Within DFT (PBE), SrCo2O3 (Cmmm) is found to have a unit cell volume (12 atoms) of 161.1 Å³.
Ga2Si2O7 (C2/m) was studied in DFT (r2SCAN), where its unit cell volume (Z = 2) equals 228.6 Å³.
Ga2NP (P3m1) was studied in DFT (PBE), where its unit cell volume equals 64.57 Å³ and its number of atoms in the cell equals 4.
Within DFT (PBE), HfSe2 (Fm-3m) is found to have a unit cell volume (Z = 4) of 285.3 Å³.
Within DFT (r2SCAN), Li2HfTaO4 (I-4m2) is found to have a unit cell volume of 153.4 Å³ and a number of atoms in the cell of 16.
Cs2SiF6 (Fm-3m) was studied in DFT (PBEsol), where its unit cell volume equals 689.8 Å³ and its number of atoms in the cell equals 36.
Within MACE-MPA-0 (machine-learned potential), TiAgB (Cmcm) is found to have a unit cell volume of 155.5 Å³ and a number of atoms in the cell of 12.
Ga2O2Se (I4/mmm) was studied in MACE-MPA-0 (machine-learned potential), where its unit cell volume equals 138.9 Å³ and its number of formula units Z equals 2.